Rb2InSbTe4 [P2/m, monoclinic] by PBEsol -> volume 35.5 Å3/atom
CuTe2Br [P2_1/c, monoclinic] by r2SCAN+rVV10 -> shear elastic modulus 12.1 GPa, Young modulus 30.7 GPa, Poisson's ratio 0.27, density 5.74 g/cm³, incompressibility K 20.9 GPa, Ranganathan–Ostoja-Starzewski anisotropy index 1.9